DFT-LDA run on 1T-tin(IV) selenide finished: unit cell volume = 74.09 Å³, number of formula units Z = 1
r2SCAN+rVV10 run on Dy5CoBi2 (Pnma) finished: volume of the conventional unit cell (32 atoms) = 854.1 Å³
DFT (PBEsol) run on La2Pd2Pt4Ga (C2) finished: volume of the unit cell (Z = 2) = 334.4 Å³, volume per atom = 18.58 Å³
DFT (r2SCAN) run on Co3FeS8 (R-3) finished: cell volume V (hexagonal axes) = 553.3 Å³, number of atoms in the cell = 36, volume per atom = 15.37 Å³
DFT (r2SCAN) run on TiMo3N4 (P-6m2) finished: unit cell volume (8 atoms) = 79.17 Å³
DFT-LDA run on Ag2CoSn (Fm-3m) (remark: doubtful) finished: cell volume V = 251.9 Å³, number of atoms in the cell = 16
MS2 run on YAu3 (Pmmn) finished: volume of the conventional unit cell (Z = 2) = 153.9 Å³, volume per atom = 19.24 Å³
DFT (PBEsol) run on Ca3AlO (Pm-3m) finished: volume of the unit cell (Z = 1) = 109.3 Å³
revTPSS run on Cs2NaAlH6 (Fm-3m) finished: unit cell volume (Z = 4) = 619.3 Å³, volume per atom = 15.48 Å³
DFT (r2SCAN) run on Nb3TaO8 (Cmmm) finished: volume of the conventional unit cell (24 atoms) = 283.8 Å³, volume per atom = 11.83 Å³
SevenNet-0 (machine-learned potential) run on rock-salt silver(I) fluoride finished: unit cell volume (8 atoms) = 126.7 Å³
DFT (PBE) run on AuPS4 (I-4) finished: unit cell volume (12 atoms) = 287.9 Å³
SevenNet-0 (machine-learned potential) run on high-temperature clinoenstatite (magnesium metasilicate) (C2/c) finished: cell volume = 446.8 Å³, number of formula units Z = 8
rev-vdW-DF2 run on HfSn2S3Se3 (Cm) finished: volume of the conventional unit cell = 442.7 Å³, number of atoms in the cell = 18
rev-vdW-DF2 run on Ta2WTe6 (P3m1) finished: cell volume = 236.2 Å³, number of atoms in the cell = 9
DFT (r2SCAN) run on Ti4RhCu (P4/mmm) finished: cell volume V (6 atoms) = 91.74 Å³